Computed values

Calculations on the (001) face of TiCl$_3$ (titanium(III) chloride) (C2/c) (3 Cl termination above 2 Ti, pattern: 2 of 2 that end so) with r2SCAN+U+rVV10 yield an outer atoms move out from slab middle (Cl) of 0.01 Å. Calculations on the NiAl(110)/BaO(001) interface with r2SCAN+rVV10 (remark: this method failed a lab check: a work of adhesion's change between two substrates) yield a work of separation of 0.97 J/m², a work of adhesion (at most twice the metal's surface energy) of 0.97 J/m² and a contact angle of 121 degrees. With PET-MAD-S 1.6 (machine-learned potential), we obtain for Ag$_2$Pd$_6$B (Fm$\bar{3}$m) a longitudinal speed of sound in a polycrystal of 4.370 km/s, a transverse speed of sound in a polycrystal of 2.124 km/s and an elastic Debye temperature of 289.7 K. With r2SCAN+rVV10, we obtain for Hg$_2$Sc$_2$O (Fd$\bar{3}$m) a volume of 19.5 Å³/atom. With r2SCAN+rVV10, we obtain for C$_{12}$H$_7$Cl$_4$NO$_2$S (P$\bar{1}$) an energy of formation of -0.17 eV/atom. Calculations on AsPO5 (P212121) with r2SCAN shifted to the HSE06 gap yield an onset of direct absorption at 1 per μm of 5.33 eV, a theoretical onset above band gap of 0.79 eV, an onset of direct absorption at 10 per μm of 6.18 eV, a direct absorption at 589 nm of 0.00 per μm and an efficiency of an ideal solar cell 0.5 μm thick by direct absorption of 0.0 %. With r2SCAN, we obtain for Rh$_3$ScB$_2$ (P6/mmm) a states at the Fermi level per eV per atom of its element (Sc 3d) of 0.52, a states at the Fermi level per eV per atom of its element (Rh 4d) of 0.32 and a states at the Fermi level per eV per atom of its element (B 2p) of 0.15. With LDA, we obtain for B2 ruthenium monoaluminide (Pm$\bar{3}$m) ((110) biaxial strain, ε$_∥$ = +1.5%, ε$_⊥$ = 0) a lowest optical phonon at the zone centre (negative if imaginary) of 296.5 cm⁻¹. With HSE06, we obtain for a vanadium self-interstitial in orthorhombic bismuth orthovanadate (remark: further charges may be stable) a transition level above valence band (+5/+4) of 1.07 eV, a transition level below conduction band (+5/+4) of 2.66 eV, a transition level above valence band (+4/+3) of 1.83 eV, a transition level below conduction band (+4/+3) of 1.90 eV, a transition level above valence band (+3/+1) of 2.56 eV and a transition level below conduction band (+3/+1) of 1.17 eV. With r2SCAN, we obtain for YMg6Cu6 (Immm) a states at the Fermi level per eV per atom of its element (Y 4d) of 1.47 and a states at the Fermi level per eV per atom of its element (Cu 3d) of 0.087. Calculations on the (110) face of SbC$_2$N$_2$F$_5$ (Cmcm) with r2SCAN+rVV10 yield a surface energy of 0.16 J/m2. With r2SCAN, we obtain for RuKAsO$_6$ (P312) a quadrupole coupling size (Ru) of 433 MHz, a highest NQR line (Ru) of 130 MHz, a field gradient Vzz (As) of 1.39 ×10²¹ V/m², a field gradient's asymmetry (As) of 0.00, a quadrupole coupling size (As) of 10.5 MHz and a highest NQR line (As) of 5.23 MHz. With r2SCAN, we obtain for Ga$_4$Zn$_3$AgBa$_2$ (P$\bar{4}$m2) a permittivity at 633 nm (ε1) of -6.8 and a permittivity at 633 nm (ε2) of 15. Calculations on AlInO$_3$ (R3c) ((10$\bar{1}$0) biaxial strain, ε = -3%) with HSEsol yield a theoretical band gap of 4.09 eV. With N12, we obtain for ullmannite-type IrSbSe (P2$_1$3) an energy of formation of -0.45 eV/atom. With r2SCAN+rVV10, we obtain for C$_{24}$H$_{31}$BN$_9$Tl (R3m) a nearest neighbours (C–H) of 1.08 Å, a nearest neighbours (C–N) of 1.16 Å, a nearest neighbours (B–H) of 1.20 Å, a nearest neighbours (C–C) of 1.39 Å and a nearest neighbours (Tl–N) of 2.73 Å. With rVV10, we obtain for ordered Hf$_{0.8}$Zr$_{0.2}$S$_{1.8}$Te$_{0.2}$ (P3m1) (uniaxial ε_[11$\bar{2}$0] = +3%, ε$_⊥$ = 0) a lowest optical phonon at the zone centre (negative if imaginary) of 11.68 cm⁻¹. With r2SCAN, we obtain for RhCaTeO$_6$ (P$\bar{3}$1c) a bulk over shear modulus of 2.03, a longitudinal sound speed of 5.97 km/s, a transverse sound speed of 3.25 km/s, a mean sound speed of 3.63 km/s, a Debye temperature of 460 K and a minimum lattice thermal conductivity of 1.3 W/(m K). Calculations on Pd$_5$Ba$_2$As$_4$ (Fmmm) with r2SCAN yield a plasma frequency of 3.19 eV, a rms Fermi velocity of 4.76 ×10⁵ m/s, a resistivity times mean free path of 24.1 ×10⁻¹⁶ Ω m², a lowest plasma frequency of 3.05 eV, a highest plasma frequency of 3.40 eV and a resistivity times mean free path along best axis of 21.0 ×10⁻¹⁶ Ω m². Calculations on the (310) face of MnGe$_2$O$_6$ (Pnnm) with r2SCAN yield a surface energy of 1.14 J/m2. Calculations on Mg2VNi3Bi3 (Cc) with r2SCAN yield a mean Bader basin volume (Mg) of 6.3 Å³, a mean Bader basin volume (V) of 12.9 Å³, a mean Bader basin volume (Ni) of 18.1 Å³ and a mean Bader basin volume (Bi) of 30.7 Å³. Calculations on holes in CuAuTeSe3 (P21/m) with HSE06 + SOC yield a Seebeck coefficient at 900 K (doping 1e+19 per cm³) of 180 μV/K, a Seebeck coefficient at 900 K (doping 1e+20 per cm³) of 211 μV/K and a Seebeck coefficient at 900 K (doping 1e+21 per cm³) of 106 μV/K. With r2SCAN, we obtain for Cu5As2 (Ibam) a states at the Fermi level per eV per atom of its element (Cu 3d) of 0.13, a states at the Fermi level per eV per atom of its element (As 4s) of 0.041 and a states at the Fermi level per eV per atom of its element (As 4p) of 0.52. Calculations on CdCaCl$_4$ (P2/m) with HSE06 yield a theoretical band gap of 5.27 eV.